compound & symmetry & functional & remark & undoped conductivity σ divided by scattering time τ at 300 K [×10¹⁸ per Ω m s] & undoped conductivity σ divided by scattering time τ at 600 K [×10¹⁸ per Ω m s] & undoped conductivity σ divided by scattering time τ at 900 K [×10¹⁸ per Ω m s] \\
\hline
SrBiO$_3$ & No. 167 & r2SCAN+SOC & The undoped crystal's own electrons and holes change the coefficient by 10 μV/K or more up to 10²¹ per cm³ at 300 K, up to 10²¹ at 600 K and up to 10²¹ at 900 K, and the second set's often at heavier doping and lower temperature too. Those values hang on the overlap, and on giving electrons and holes the same relaxation time. r2SCAN can close a real gap. HSE06 gives these bands no gap & 220 & 220 & 220 \\